Simulation summary

With r2SCAN+rVV10 with HSE06 band edges, we obtain for the SiC2N4(100)/Ge(100) heterojunction, fit 2 a valence-band offset (film minus the substrate) of -2.58 eV and a conduction-band offset (film minus the substrate) of 2.32 eV.

With r2SCAN, we obtain for Ba3Cu4Al2 (C2/m) a formation enthalpy of -0.15 eV per atom.

With r2SCAN shifted to the HSE06 gap, we obtain for potassium pentafluorobismuthate(III) (Pnma) a direct absorption edge (α = 1 μm⁻¹) of 6.51 eV, a calculated absorption onset relative to the band gap of 0.32 eV, a direct absorption edge (α = 10 μm⁻¹) of 6.74 eV, a linear absorption coefficient (direct transitions, 589 nm) of 0.00 per μm and an ideal solar cell efficiency η (thickness L = 0.5 μm, direct absorption) of 0.0 %.

Calculations on Si on Ti's site in TiO2(B) (C2/m) (site 4i at 0.19 0 0.78) with r2SCAN with HSE06 band edges yield a number of unpaired electrons (q = +3) of 1, a number of unpaired electrons (q = +2) of 0.00 and a number of unpaired electrons (q = 0) of 0.00.

With r2SCAN, we obtain for Ti3Zn2Si (P4/mmm) an intrinsic resistivity at 300 K of 27.4 uOhm cm.

With r2SCAN, we obtain for Sc4S3 (Cmmm) an atomic volume of 19.2 Å3/atom.

With r2SCAN, we obtain for La2Ag2O5 (C2/m) (at 2 GPa) a density of states within about 0.2 eV of the Fermi energy of 0.263 states/eV per atom.

Calculations on YTaNi2Sn2 (Pmn21) with r2SCAN yield an effective mass of holes in the b direction of 0.60 mₑ, a mh* (∥ c) of 1.0 mₑ and a mh* along a of 2.3 mₑ.

Calculations on CaZn2Si2O7·H2O (Aea2) with r2SCAN yield a pressure coefficient of the band gap dE_g/dP of 48.7 meV/GPa, a calculated ∂Eg/∂(ln V) of -4.92 eV, a calculated derivative of the smallest direct gap with respect to ln V of -5.04 eV and a K of 101 GPa.

Calculations on CuGeON (Pmc21) with r2SCAN+SOC (remark: The undoped crystal's own electrons and holes change the coefficient by 10 μV/K or more up to 10¹⁸ per cm³ at 900 K, and the second set's often at heavier doping and lower temperature too. Those values hang on the gap, and on giving electrons and holes the same relaxation time. r2SCAN usually makes a gap too narrow. HSE06 gives these bands a gap of 2.30 eV) yield a thermopower S (undoped, a direction, 600 K) of -440 μV K⁻¹, a thermopower S (undoped, a direction, 900 K) of -352 μV K⁻¹, an intrinsic b-axis thermopower at 600 K of -1076 μV K⁻¹, an intrinsic b-axis thermopower at 900 K of -769 μV K⁻¹ and a Seebeck coefficient Sc of the undoped material at 900 K of -16 μV K⁻¹.

With r2SCAN+rVV10 shifted to the HSE06 gap, we obtain for LaInTe2 (Amm2) a calculated absorption onset relative to the band gap of 0.24 eV, a linear absorption coefficient (direct transitions, 589 nm) of 50 per μm and an ideal solar cell efficiency η (thickness L = 0.5 μm, direct absorption) of 10.9 %.

Calculations on Zr5C4O (R-3m) with r2SCAN yield an atomic volume of 12.9 Å3/atom.

Calculations on a Cl dopant on an O site (5-fold site) in Sr2ScNbO6 (C2/m) (1 in 24) with HSE06 yield a calculated largest energy gap near the Fermi level of 4.370 eV and a calculated occupied-unoccupied gap of 0.000 eV.

Calculations on MnPd7Sb2Te2 (I4/mmm) with r2SCAN+SOC yield a spin contribution to the magnetization of 0.21 T.

Calculations on ScNbSb (Pnma) with r2SCAN yield a N(EF) including spin-orbit coupling of 0.46 per eV per atom.

With r2SCAN, we obtain for LaMg2In3 (P63/mmc) an Im ε_inter at ħω = 3 eV of 12 and an Im ε_inter at ħω = 5 eV of 4.0.